Ba(110) on Al-ended Ti2AlC(0001) (211 MAX structure) was studied in r²SCAN+rVV10, where its ideal work of separation (W_sep) equals 1.35 J/m2, its effective work of adhesion min(W_sep, 2γ_metal) equals 0.80 J/m2, its contact angle equals 0 ° and its interfacial spacing d equals 2.82 Å.

monoclinic Sc6TeSSe [Cm, #8] was studied in mBEEF (remark: doubtful: the average over energy may be far from the value at the Fermi level itself, and can even change the other way), where its electronic DOS in a window of about ±0.2 eV centered on the Fermi energy equals 0.699 states/eV per atom.

orthorhombic Sr2VMoO6 [Cmme, #67] was studied in r²SCAN+U, where its net spin moment equals 0.0 μB/atom.

rhombohedral ordered CdTe0.5Se0.5 [R3m, #160] was studied in r²SCAN+rVV10, where its electron band mass equals 0.10 m₀.

Within r²SCAN, cubic Bi2Zn3S6 [I-43m, #217] is found to have a r2SCAN electronic dielectric constant of 5.71.

rhombohedral Ir4P4Te3S [R3, #146] (biaxially strained by -1.5% in the (0001) plane) was studied in HISS, where its lowest zone-center optical phonon frequency (negative if imaginary) equals 120.7 cm⁻¹.

The (21-32) surface of trigonal Sm3Mg2Al [P-3m1, #164] was studied in r²SCAN, where its E_vac − EF equals 3.2 eV.

tetragonal La5As4Br [I4/m, #87] was studied in r²SCAN+rVV10, where its heat of formation equals -1.9 eV per atom.

Within r²SCAN+rVV10, amorphous Zr50Bi40Nb10 oxide (remark: a learned potential made the glass; this method failed its lab check; its conductivities tend to be low) is found to have a thermal conductivity at 100 K from Allen-Feldman theory of 0.344 W/mK, a thermal conductivity at 150 K from Allen-Feldman theory of 0.485 W/mK, a thermal conductivity at 200 K from Allen-Feldman theory of 0.589 W/mK, a thermal conductivity at 250 K from Allen-Feldman theory of 0.661 W/mK, a thermal conductivity at 400 K from Allen-Feldman theory of 0.774 W/mK and a thermal conductivity at 500 K from Allen-Feldman theory of 0.808 W/mK.

monoclinic TiPd3Zn [C2/m, #12] was studied in r²SCAN, where its mean atomic volume equals 15 Å^3/atom.

Within GGA-PBEsol, InAl3P2Sb2 [Cm] (+2% biaxial strain in the (001) plane) is found to have a lowest zone-center optical phonon frequency (negative if imaginary) of 52.74 cm⁻¹.

Within GGA-PBEsol, monoclinic Bi2Sn2O7 [C2/m, #12] is found to have an εs of 20.

amorphous Ta73Zn18W9 oxide was studied in r²SCAN (remark: a learned potential made the glass), where its εs equals 16.632.

Holes in MoO3 [Cmcm] was studied in HSE06 + SOC, where its maximum S²σ/τ at 300 K equals 17 ×10¹⁰ W/(m K² s), its maximum S²σ/τ at 600 K equals 34 ×10¹⁰ W/(m K² s) and its maximum S²σ/τ at 900 K equals 50 ×10¹⁰ W/(m K² s).

Within rVV10, rhombohedral Li2TeI6 [R-3, #148] is found to have a lowest zone-center optical phonon frequency (negative if imaginary) of 47.43 cm⁻¹.

CeIn2GaI6 [R3] was studied in r²SCAN+U, where its distance between the nearest cerium and iodine atoms equals 3.14 Å, its distance between the nearest gallium and iodine atoms equals 3.25 Å and its distance between the nearest indium and iodine atoms equals 3.46 Å.

the tetragonal MoSi2 (001)/trirutile-type Bi2MgO6 (100) interface was studied in r²SCAN+rVV10 with HSE06 band edges (remark: this method failed a lab check: a barrier's change between two metals on one substrate), where its n-type Schottky barrier equals -0.60 eV and its p-type Schottky barrier equals 1.66 eV.

FeNi9Cu2 [P4/mmm] was studied in mTASK, where its net spin moment equals 0.8 μB/atom.

Within r²SCAN, tetragonal Sr8Rh3IrO16 [I-4, #82] is found to have a logarithmic derivative of the magnetic moment with respect to volume of 0.11.

Within r²SCAN, Sc6Rh7Ga16 [Fm-3m] is found to have an average Bader volume per Sc atom of 12.2 Å^3, an average Bader volume per Rh atom of 19.8 Å^3 and an average Bader volume per Ga atom of 16.0 Å^3.

Within r²SCAN, hexagonal NbPdGa [P63/mmc, #194] is found to have a size of the Pd NMR quadrupolar coupling CQ of 29.5 MHz, a max. NQR freq. (Pd) of 8.86 MHz, a main component Vzz of the EFG tensor at Ga of 5.73 ×10²¹ V/m², a η of the EFG at Ga of 0.00, a size of the Ga NMR quadrupolar coupling CQ of 23.7 MHz and a max. NQR freq. (Ga) of 11.9 MHz.

Within r²SCAN, LaYV2O8 [I-4m2] is found to have a vibrational contribution to the free energy at 50 K of 70 meV atom⁻¹, a vibrational contribution to the free energy at 100 K of 68 meV atom⁻¹, a vibrational contribution to the free energy at 200 K of 58 meV atom⁻¹, a vibrational contribution to the free energy at 298 K of 41 meV atom⁻¹, a vibrational contribution to the free energy at 600 K of -48 meV atom⁻¹ and a vibrational contribution to the free energy at 1000 K of -220 meV atom⁻¹.

Within r²SCAN+U, trigonal Ba3Sc2NpO9 [P-3m1, #164] is found to have a heat of formation of -3.5 eV per atom.

the H-phase Ti2AlN (10-10)/hexagonal GaN (10-10) interface was studied in r²SCAN+rVV10 with HSE06 band edges (remark: this method failed a lab check: a barrier's change between two metals on one substrate), where its n-type Schottky barrier equals 1.02 eV and its p-type Schottky barrier equals 2.18 eV.